DFT results

[r2SCAN+rVV10 with HSE06 band edges] CdBr₂ (0001) (P6₃mc) [4H polytype]/Ca₂GeO₄ (101) (Pnma) junction: hole barrier from CdBr₂ into Ca₂GeO₄ = -2.22 eV, electron barrier from Ca₂GeO₄ into CdBr₂ = -3.78 eV
[DFT (r2SCAN)] Ba3CaPdO6 (R-3c), (10-11) surface, ending in Ba over O, from the bulk band edges: surface ionization energy = 4.06 eV
[DFT (r2SCAN)] CuAlSeS (I212121), at 600 K: median mean free path (MFP) of heat-conducting phonons = 60 nm, median speed of heat-carrying phonons = 2.6 km/s, median phonon lifetime (heat-carrying modes) = 21 ps
[DFT (PBEsol)] Mg₂O₄Si (P-3m1), biaxially strained by +3% in the (0001) plane: static relative permittivity = 10.5 [experiment: unstrained Mg2O4Si (forsterite, Pnma): static permittivity 6.2 (at 1 MHz)]